DFT results

We ran r2SCAN+rVV10 on Cs2La2US6 [C2/m] and found that its size of the spin moment per uranium atom with spin-orbit interaction included is 1.77 Bohr magnetons.
We ran r2SCAN on La2CoSn2 [C2/m] and found that its size of the spin moment per cobalt atom with spin-orbit interaction included is 1.73 Bohr magnetons.
We ran r2SCAN+U on Sr2BiPuO6 [C2/m] and found that its size of the spin moment per plutonium atom with spin-orbit interaction included is 2.65 Bohr magnetons.
When NaMgPuCl6 [P-31c] is calculated with r2SCAN+rVV10, the size of the spin moment per plutonium atom with spin-orbit interaction included is 4.55 Bohr magnetons and the net spin moment μS from a spin-orbit calculation is 4.86 μB per formula unit.
We ran r2SCAN+rVV10 on TiSiTe3 [R-3] and found that its size of the spin moment per titanium atom with spin-orbit interaction included is 0.82 Bohr magnetons.
When Ta3Fe7NiPt [P3m1] is calculated with r2SCAN, the size of the spin moment per nickel atom with spin-orbit interaction included is 0.34 Bohr magnetons and the size of the spin moment per platinum atom with spin-orbit interaction included is 0.25 Bohr magnetons.
We ran r2SCAN+U on CsPuBr2Cl6 [P-1] and found that its size of the spin moment per plutonium atom with spin-orbit interaction included is 3.07 Bohr magnetons and its net spin moment μS from a spin-orbit calculation is 2.87 μB per formula unit.
We ran r2SCAN+U on CuMnTeO6 [P42nm] and found that its size of the spin moment per copper atom with spin-orbit interaction included is 0.85 Bohr magnetons, its size of the spin moment per manganese atom with spin-orbit interaction included is 2.99 Bohr magnetons and its net spin moment μS from a spin-orbit calculation is 2.00 μB per formula unit.
We ran r2SCAN on MnIr6Zn [P4/mmm] and found that its size of the spin moment per manganese atom with spin-orbit interaction included is 3.23 Bohr magnetons.
We ran r2SCAN on Sc2NiPt9 [P4/mmm] and found that its size of the spin moment per nickel atom with spin-orbit interaction included is 1.21 Bohr magnetons.
We ran r2SCAN+rVV10 on MnGeTe3 [R-3] and found that its size of the spin moment per manganese atom with spin-orbit interaction included is 4.16 Bohr magnetons and its net spin moment μS from a spin-orbit calculation is 4.02 μB per formula unit.
We ran r2SCAN+rVV10 on Cs3Th2PuSe6 [C2/m] and found that its size of the spin moment per plutonium atom with spin-orbit interaction included is 5.04 Bohr magnetons and its net spin moment μS from a spin-orbit calculation is 6.39 μB per formula unit.
When BiMnS2Br [C2/m] is calculated with r2SCAN, the size of the spin moment per manganese atom with spin-orbit interaction included is 4.35 Bohr magnetons.
When Fr2NaCeF6 [Fm-3m] is calculated with r2SCAN+U, the size of the spin moment per cerium atom with spin-orbit interaction included is 0.93 Bohr magnetons and the net spin moment μS from a spin-orbit calculation is 0.99 μB per formula unit.
When Pb3Fe2F12 [P-1] is calculated with r2SCAN+U, the size of the spin moment per iron atom with spin-orbit interaction included is 4.05 Bohr magnetons.
We ran r2SCAN on MgPt2RhO6 [Cmmm] and found that its size of the spin moment per rhodium atom with spin-orbit interaction included is 0.34 Bohr magnetons and its net spin moment μS from a spin-orbit calculation is 0.55 μB per formula unit.
When Sr2HgIrO6 [R-3] is calculated with r2SCAN, the size of the spin moment per iridium atom with spin-orbit interaction included is 1.08 Bohr magnetons and the size of the spin moment per oxygen atom with spin-orbit interaction included is 0.16 Bohr magnetons.
When BiCu6O8 [Fm-3m] is calculated with r2SCAN, the size of the spin moment per copper atom with spin-orbit interaction included is 0.54 Bohr magnetons and the size of the spin moment per oxygen atom with spin-orbit interaction included is 0.15 Bohr magnetons.
When FeAuI4 [I-4] is calculated with r2SCAN+U+rVV10, the size of the spin moment per iron atom with spin-orbit interaction included is 3.76 Bohr magnetons.
When Ag2MnSb2S6 [C2/m] is calculated with r2SCAN, the size of the spin moment per manganese atom with spin-orbit interaction included is 4.24 Bohr magnetons.
We ran r2SCAN on Ca2YbReO6 [P21/c] and found that its size of the spin moment per ytterbium atom with spin-orbit interaction included is 0.60 Bohr magnetons, its size of the spin moment per rhenium atom with spin-orbit interaction included is 0.77 Bohr magnetons and its net spin moment μS from a spin-orbit calculation is 1.03 μB per formula unit.
We ran r2SCAN+U on Pu7GeBr12 [R-3] and found that its size of the spin moment per germanium atom with spin-orbit interaction included is 0.18 Bohr magnetons and its net spin moment μS from a spin-orbit calculation is 39.02 μB per formula unit.
We ran r2SCAN on Hf4MnRu3 [P4/mmm] and found that its size of the spin moment per manganese atom with spin-orbit interaction included is 0.54 Bohr magnetons and its net spin moment μS from a spin-orbit calculation is 0.29 μB per formula unit.
We ran r2SCAN+rVV10 on EuYbHg2Bi4 [I4mm] and found that its size of the spin moment per europium atom with spin-orbit interaction included is 6.84 Bohr magnetons.
We ran r2SCAN on Ra2EuBiO6 [C2/m] and found that its size of the spin moment per europium atom with spin-orbit interaction included is 5.88 Bohr magnetons.
When KOsF6 (potassium hexafluoroosmate(V)) [R-3] is calculated with r2SCAN, the size of the spin moment per osmium atom with spin-orbit interaction included is 1.37 Bohr magnetons.
We ran r2SCAN on MgCr2Ir3 [P4/mmm] and found that its size of the spin moment per chromium atom with spin-orbit interaction included is 2.49 Bohr magnetons.
When BiNb2O6 [C2/m] is calculated with r2SCAN, the size of the spin moment per niobium atom with spin-orbit interaction included is 0.02 Bohr magnetons.
When Ba2PuN3 [Cmcm] is calculated with r2SCAN, the size of the spin moment per plutonium atom with spin-orbit interaction included is 2.09 Bohr magnetons.
We ran r2SCAN+rVV10 on K3LiU2S6 [C2/m] and found that its size of the spin moment per uranium atom with spin-orbit interaction included is 1.79 Bohr magnetons and its net spin moment μS from a spin-orbit calculation is 3.76 μB per formula unit.
When KAmSiSe4 [P21] is calculated with r2SCAN+rVV10, the size of the spin moment per americium atom with spin-orbit interaction included is 5.81 Bohr magnetons and the net spin moment μS from a spin-orbit calculation is 5.86 μB per formula unit.
We ran r2SCAN on K2Cr2PuS6 [C2/m] and found that its size of the spin moment per chromium atom with spin-orbit interaction included is 2.78 Bohr magnetons, its size of the spin moment per plutonium atom with spin-orbit interaction included is 3.97 Bohr magnetons and its net spin moment μS from a spin-orbit calculation is 9.84 μB per formula unit.